| Crystal | Space group | Method | Result |
|---|---|---|---|
| IrCoMnSi | #216 | r2SCAN | net magnetization 1.18 T; Fermi-level spin polarization 100 % |
| VIn2LiCl5 | #36 | r²SCAN+U+rVV10 | net magnetization 0.16 T |
| In2CoSc3 | #123 | r2SCAN | net magnetization 0.045 T; Fermi-level spin polarization 18 % |
| Co5Sr2B4 | #69 | r2SCAN | net magnetization 0.035 T; Fermi-level spin polarization -25 % |
| Ag3P2S8 | #164 | r²SCAN+rVV10 | net magnetization 0.10 T; Fermi-level spin polarization -9 % |
| Fe6Rh3N | R-3m | r2SCAN | net magnetization 1.92 T; Fermi-level spin polarization -43 % |
| CdVF6 | P-1 | r²SCAN+U | net magnetization 0.11 T |
| K3Ba3IrO8 | R-3m | r2SCAN | net magnetization 0.078 T; Fermi-level spin polarization 99 % |
| Np3Fr4Si4O17 | #12 | r²SCAN+U | net magnetization 0.069 T |
| Ce5Sn3 | I4/mcm | r2SCAN | net magnetization 0.41 T |
| VCr2AlS6 | #146 | r2SCAN | net magnetization 0.54 T |
| CrSc3C3 | #63 | r2SCAN | net magnetization 0.069 T; Fermi-level spin polarization 14 % |